First-principles data

Calculations on S2V (space group P63mc) with DFT (LDA) yield a net moment of 0.00 μB/formula unit. Calculations on Mg5Ti3 (space group Pmmm) with SCAN (remark: another spin order may be lower) yield a net moment of 4.12 μB/formula unit. Calculations on Bi3CsIn4 (space group R-3c) with r2SCAN+rVV10 yield a net moment of 0.00 μB/formula unit. Calculations on CuN2P (space group I-42d) with DFT (r2SCAN) yield a net moment of 0.00 μB/formula unit. Calculations on AgPd6Rh (space group C2/m) with DFT (r2SCAN) yield a net moment of 3.53 μB/formula unit. With DFT (r2SCAN), we obtain for ErTiC4 (space group Pmmm) (remark: another spin order may be lower) a net moment of 2.72 μB/formula unit. Calculations on CoO (space group P-3m1) with r2SCAN+U (remark: the magnetic order is undecided) yield a net moment of 0.19 μB/formula unit. Calculations on MgAl3SiP5 (space group P1) with DFT (r2SCAN) yield a net moment of 0.00 μB/formula unit.